{"compound": "YRuZnSi2", "space_group": "#119", "method": "AM05", "volume of the conventional unit cell (10 atoms) [Å³]": 160.6}
{"compound": "niobium pentoxide", "space_group": "#59", "method": "PET-OMat-S (machine-learned potential)", "cell volume V (Z = 2) [Å³]": 205.8, "volume per atom [Å³]": 14.70}
{"compound": "AuInO2", "space_group": "#99", "method": "rev-vdW-DF2", "volume of the conventional unit cell [Å³]": 56.45, "number of atoms in the cell": 4}
{"compound": "TiNiPtAl", "space_group": "#216", "method": "SOGGA11", "unit cell volume (16 atoms) [Å³]": 231.9}